DFT results

formula, space group, case, method, remark, result
Y3Pd2Ag, Cmmm, -, r²SCAN, -, Pd-site V_zz -1.44 ×10²¹ V/m²; EFG asymmetry (Pd) 0.06; abs(C_Q) for Pd 22.9 MHz; highest Pd NQR frequency 6.87 MHz; Ag-site V_zz -1.57 ×10²¹ V/m²; EFG asymmetry (Ag) 0.82
TlInS2-III, -, -, r²SCAN, without LO-TO splitting, highest phonon wavenumber at q = 0 (without LO–TO splitting) 289 cm^-1
triclinic Ni8PdAuSn2, P-1, at 5 GPa, r²SCAN, -, maximum distance from Au to its first-shell neighbors 2.723 angstrom; dilatation ΔV/V -2.483 %
Rb2RuCl4F2, C2/m, -, r2SCAN+rVV10, -, energy separation to the next valence band of the same spin 0.56 eV
cubic Fr2NaMoBr6, Fm-3m, -, r2SCAN+U+rVV10, -, Fr-site V_zz 0.011 ×10²¹ V/m²; EFG asymmetry (Fr) 0.00; Na-site V_zz 0.00 ×10²¹ V/m²; Mo-site V_zz 0.00 ×10²¹ V/m²; Br-site V_zz 24.9 ×10²¹ V/m²; EFG asymmetry (Br) 0.00
trigonal Al2BP2As, P3m1, -, r2SCANh, -, calculated width of the largest electronic gap close to E_F 1.430 eV; calculated energy gap between occupied and unoccupied states 1.430 eV
K4PbU3O12, Im-3m, -, r²SCAN, -, K-site V_zz 0.84 ×10²¹ V/m²; EFG asymmetry (K) 0.00; abs(C_Q) for K 1.22 MHz; highest K NQR frequency 0.610 MHz; Pb-site V_zz 0.00 ×10²¹ V/m²; U-site V_zz 36.7 ×10²¹ V/m²
orthorhombic YCo2Zn5, Immm, -, r²SCAN, -, logarithmic derivative of the magnetic moment with respect to volume 0.97; bulk modulus −V(∂P/∂V) 89.1 GPa
Ruddlesden-Popper Rb2CdCl4, -, free holes, HSE06 + spin-orbit coupling, -, "S (300 K, doping 1e+18 cm⁻³) 604 uV/K; S (300 K, doping 1e+19 cm⁻³) 408 uV/K; S (300 K, doping 1e+20 cm⁻³) 235 uV/K; S (300 K, doping 1e+21 cm⁻³) 138 uV/K"
Li3VO4·6H2O, R3, -, r²SCAN, -, second-order elastic constant C15 2.8 GPa
tetragonal LaCoPN, P4/nmm, -, r²SCAN, -, local magnetic moment on Co 0.61 Bohr magnetons
orthorhombic MgMnSiO4, Pnma, -, r2SCAN+U, -, calculated E_gap 3.59 eV
Cs2Co(SO4)2·6H2O Tutton's salt, -, -, r2SCAN+U, -, B/G ratio 2.85; speed of longitudinal sound waves 3.74 km s⁻¹; shear wave velocity 1.83 km s⁻¹; average sound speed v_avg 2.05 km s⁻¹; characteristic Debye temperature Θ 269 K; minimal lattice thermal conductivity (k_min) 0.80 W m-1 K-1
monoclinic Li2UGeTe4, P2/m, -, HSE06, -, calculated E_gap 1.01 eV
half-Heusler NbRuSb, F-43m, Sb 3d5/2 core electrons, HSE06, -, binding energy E_B (E_VBM = 0) 524.81 eV
MnSeTe, -, "2D slab, 2L, θ = 180°, Se atop Se", rVV10, -, density of states within about 0.2 eV of the Fermi energy 0.532 states/eV per atom; spin polarisation near the Fermi level 3.01 %; largest atomic spin magnetic moment 3.011 Bohr magnetons; interlayer binding energy of the bilayer 0.427 J/m^2